Simulation summary

Within r2SCAN, the nickel palladium arsenide NiPd5As (No. 123) is found to have a unit cell volume (Z = 1) of 106.6 Å³.

Within r2SCAN, CaSO4·2H2O (C2/c) is found to have a volume of the unit cell of 487.7 Å³ and a number of atoms in the cell of 48.

Re3S4TaTe4 (No. 160) was studied in PET-MAD-S 1.6 (machine-learned potential), where its cell volume (hexagonal axes, 36 atoms) equals 793.1 Å³.

Within PBEsol, intermetallic CoAu4Mg3 (No. 139) is found to have a cell volume (Z = 2) of 259.8 Å³.

Tl2ZnSnS4 (C2/m) was studied in PBE, where its volume of the conventional unit cell equals 387.4 Å³ and its number of atoms in the cell equals 16.

Ga2Al4Sb3As3 (C2) was studied in r2SCAN+rVV10, where its cell volume equals 614.2 Å³ and its number of formula units Z equals 2.

Li2MgPd3O8 (R-3m) was studied in r2SCAN, where its unit cell volume (hexagonal axes, Z = 3) equals 457.4 Å³.

Ag3Cl2F4K (No. 65) was studied in PBEsol, where its conventional cell volume equals 395.9 Å³ and its number of formula units Z equals 2.

As2Bi2Nb3Ta (No. 25) was studied in WC, where its conventional cell volume equals 161.2 Å³, its number of atoms in the cell equals 8 and its volume per atom equals 20.15 Å³.

Within r2SCAN+rVV10, AsCuMoS (No. 160) is found to have a cell volume V (hexagonal axes, 12 atoms) of 195.7 Å³.

Within PBE, alpha-Mg3Bi2 (P-3m1) is found to have a cell volume (Z = 1) of 142.8 Å³.

Within MACE-MPA-0 (machine-learned potential), MgRuO4 (I41/a) is found to have a cell volume of 265.1 Å³ and a number of atoms in the cell of 24.